{"formula": "RbAlTe2", "sg": "I4/mcm", "xc": "DFT-HSE06", "calculated smallest direct band-gap energy E_g,dir [eV]": 2.72}
{"formula": "orthorhombic Cu3MnO4", "sg": "No. 58", "xc": "DFT-r2SCAN", "D_calc [g/cc]": 5.86, "cohesion energy [eV atom⁻¹]": 4.45}
{"formula": "Hf2BrCl", "sg": "R3m", "xc": "DFT-PBE", "average volume per atom [Å3/atom]": 26.3}
{"formula": "WVN", "sg": "R3m", "xc": "SevenNet-l3i5 (machine-learned potential)", "bulk modulus K [GPa]": 260}
{"formula": "orthorhombic Y2HfN3", "sg": "No. 71", "xc": "PBEsol with the coupling to phonons", "electronic heat capacity coefficient γ_el [mJ/(mol K²)]": 3.43}
{"formula": "hexagonal LaGaAl", "sg": "No. 187", "xc": "DFT-PBEsol", "calculated band-gap energy [eV]": 0.00}
{"formula": "monoclinic AlHfF7", "sg": "No. 4", "xc": "Slack's formula on r²SCAN's elastic constants", "lattice thermal conductivity estimated with the Slack equation at 300 K [W m⁻¹ K⁻¹]": 12.2}
{"formula": "monoclinic CsAu", "sg": "No. 15", "xc": "DFT-HSE06", "calculated smallest direct band-gap energy E_g,dir [eV]": 1.63}